| Crystal | Symmetry | Method | Unit-cell volume (8 atoms) [Å³] |
|---|---|---|---|
| GaBNSb | Pmn2_1 | MS2 | 117.0 |